manganese boride MnB (space group Cmcm, #63)
functional: DFT-r2SCAN
net magnetic moment: 2.09 μB per formula unit

Mn7FeP12O48 (space group P1, #1)
functional: r2SCAN+U
net magnetic moment: 9.00 μB per formula unit

IrO3 (space group R-3c)
functional: r2SCAN+rVV10
net magnetic moment: 0.00 μB per formula unit

manganese fluoride MnF2 (space group I4/mmm, #139)
functional: TM
net magnetic moment: 0.00 μB per formula unit